Computed values

Al$_{2}$S$_{3}$ (No. 44) by PBEsol -> lowest ω$_{opt}$(Γ) (< 0 if imaginary) 84.90 1/cm, κ$_{l}$,avg (300 K) 14.31 W m-1 K-1, Tr(κ$_{L}$)/3 at 300 K with zero isotopic mass variance 14.47 W m-1 K-1
CaBi$_{2}$FeO$_{6}$ (No. 146) by r2SCAN+U -> second-order elastic constant C$_{11}$ 193 GPa, second-order elastic constant C$_{12}$ 122 GPa, second-order elastic constant C$_{13}$ 72.6 GPa, second-order elastic constant C$_{33}$ 132 GPa, second-order elastic constant C$_{44}$ 44.9 GPa, second-order elastic constant C$_{14}$ -3.8 GPa
Y$_{10}$In$_{3}$Te$_{3}$ (No. 189) by r2SCAN -> total magnetic moment per atom 0.00 μB/atom
Sr2Pd3AgAl4 (P-4m2) by r2SCAN -> CIELAB lightness 88, color coordinate a* -2, colour coordinate b* 7, C* (CIELAB color) 7
65ZrO$_{2}$–19BaO–16TiO$_{2}$ glass (mol%) by r2SCAN (remark: a learned potential made the glass) -> zero-frequency dielectric constant 21.202
CaAgSb (P63mc) by r2SCAN -> powder SHG coefficient 69.0 pm/V, maximum second-order NLO coefficient d for co-polarized fundamental and SH waves 117 pm/V, Miller δ 0.034 pm/V
HfRhPtCu (No. 47) by r2SCAN -> average Bader volume of Hf 11.8 Å^3, average Bader volume of Rh 16.9 Å^3, average Bader volume of Pt 19.4 Å^3, average Bader volume of Cu 11.8 Å^3
Ga2Te3 (P21/m) by r2SCAN -> avg. NN distance at the Ga site (6 neighbors) 2.910 Å
La$_{0.5}$Bi$_{0.5}$Sc$_{0.25}$In$_{0.75}$O$_{3}$–BiSc$_{0.25}$In$_{0.75}$O$_{3}$ heterointerface grown on La$_{0.5}$Bi$_{0.5}$Sc$_{0.25}$In$_{0.75}$O$_{3}$(001) by a dielectric-dependent hybrid+SOC (remark: this method failed a lab check: barrier for electrons) -> barrier height for electrons going from La$_{0.5}$Bi$_{0.5}$Sc$_{0.25}$In$_{0.75}$O$_{3}$ to BiSc$_{0.25}$In$_{0.75}$O$_{3}$ -0.344 eV
ordered Sn$_{0.5}$Ge$_{0.5}$O$_{2}$ (No. 14) by r2SCAN -> theoretical E$_{g}$^dir 1.92 eV
(0 0 1)-oriented Ba$_{2}$TiO$_{4}$ surface (No. 14), outermost layer Ba, subsurface O, from the bulk band edges by r2SCAN -> surface EA -0.43 eV
Bi$_{2}$In$_{4}$S$_{9}$ (001) (P2$_{1}$/m)/LiBr (100) (Fm$\bar{3}$m) heterointerface by r2SCAN+rVV10 with HSE06 band edges -> barrier height for holes going from Bi$_{2}$In$_{4}$S$_{9}$ to LiBr 0.811 eV, barrier height for electrons going from LiBr to Bi$_{2}$In$_{4}$S$_{9}$ -3.02 eV